Simulation summary

Q: What does Boltzmann transport with scattering in proportion to the density of states (r2SCAN's bands fitted to HSE06's, with spin-orbit coupling) give for Li$_3$Ti$_5$Co$_3$Ni$_2$Ge$_5$ [C2]?
A: The S (n-type, 10²¹ cm⁻³, 600 K, 1/τ ∝ DOS) is -84 uV/K and the thermoelectric power for 10²¹ holes/cm³ at 600 K assuming a relaxation time inversely proportional to the density of states is 192 uV/K.